DFT results

With HSE06 hybrid DFT, we obtain for triclinic Zr10CrW (space group P-1) (+0.8% biaxial strain in the (001) plane) an electronic DOS in a window of about ±0.4 eV centered on the Fermi energy of 0.987 states/eV per atom.
With r2SCAN meta-GGA, we obtain for orthorhombic Rh5Be6Zn (space group Immm) an absorptive part of the interband relative permittivity at 3 eV of 14 and an absorptive part of the interband relative permittivity at 5 eV of 6.2.
Calculations on monoclinic TlMnO3 (space group C2/c) with r2SCAN + spin-orbit coupling yield a MCA constant of 0.82 MJ/m³ and a MAE of 0.30 meV per magnetic atom.
With rev-vdW-DF2, we obtain for cubic Ba2CdSeO6 (space group Fm-3m) a VRH shear modulus G of 64.47 GPa, a VRH-averaged elastic modulus E of 164.4 GPa, a c11 of 207.3 GPa, a c12 of 78.96 GPa, a c44 of 64.67 GPa and a Hill-averaged Poisson ratio of 0.275.
Calculations on monoclinic BiAl(BO3)2 (space group C2) with r2SCAN meta-GGA yield an elastic stiffness constant C46 of -3.6 GPa.
Calculations on a film of PaN(110) on Cu(110), lattice match 3 with r2SCAN+rVV10 yield a work of separation per unit area of 2.82 J/m2, a shortest nearest-neighbor distance across the interface of 2.16 angstrom and a Φ(PaN) − Φ(Cu) of -1.75 eV.
With r2SCAN+rVV10, we obtain for orthorhombic Cs2S5 (space group P212121) a B/G of 2.24, a longitudinal elastic wave velocity (vl) of 2.65 km s⁻¹, a vt of 1.40 km s⁻¹, an average sound speed v_avg of 1.57 km s⁻¹, a Debye temperature TD of 148 K and a κL,min of 0.31 W/(m·K).
Calculations on orthorhombic Mg2Nb3W5 (space group Cmme) with r2SCAN meta-GGA yield an enthalpy of formation of 0.00 eV per atom.
Calculations on orthorhombic Ti2ZnAl3 (space group Cmmm) with r2SCAN meta-GGA yield a mean Ti Bader volume of 12.2 Å^3, a mean Zn Bader volume of 18.0 Å^3 and a mean Al Bader volume of 16.8 Å^3.
Calculations on a film of Nb2AlC(0001) on InSe(0001) [P63/mmc] with r2SCAN+rVV10 (remark: this method failed a lab check: work of separation) yield a work of separation per unit area of 2.10 J/m2.
With r2SCAN+rVV10, we obtain for trigonal Ta2Nb2C3S2 (space group P-3m1) a net spin moment of 0.00 μ_B/atom.
Calculations on monoclinic NbO2 (space group C2/m) with r2SCANh yield an enthalpy of formation of -2.69 eV per atom. Experimentally, NbO2 (I41/a) has a formation enthalpy of -796.2 kJ/mol (298 K).
With r2SCAN+rVV10 with HSE06 band edges, we obtain for a film of Sr2PdO3(101) on ZrSiO4(100) a VBO (Sr2PdO3 relative to ZrSiO4) of 2.87 eV and a CBO (Sr2PdO3 relative to ZrSiO4) of -1.59 eV.
Calculations on orthorhombic Cu2MnGeS4 (space group Pmn21) with r2SCAN meta-GGA yield an average self-force constant of Cu of 65 N/m, an average self-force constant of Mn of 104 N/m, an average self-force constant of Ge of 234 N/m and an average self-force constant of S of 152 N/m.
With HSE06 hybrid DFT, we obtain for electrons in orthorhombic SrErCuS3 (space group Cmcm) a Seebeck coefficient at 900 K and a carrier concentration of 1e+18 cm⁻³ of -572 μV/K, a Seebeck coefficient at 900 K and a carrier concentration of 1e+19 cm⁻³ of -375 μV/K and a Seebeck coefficient at 900 K and a carrier concentration of 1e+20 cm⁻³ of -188 μV/K.
With r2SCAN meta-GGA, we obtain for Ca8Au2N3 (space group C2/m) an unscreened Drude plasma frequency ħω_p of 2.22 eV, a minimum principal-axis bare plasma energy ħω_p,min of 0.98 eV, a lowest-energy plasmon of 1.76 eV, a photon-energy span of the clear window above the plasmon of 0.00 eV, a fraction of incident sunlight absorbed by an opaque specimen of 62 % and a T_lum (film thickness 10 nm) of 69 %.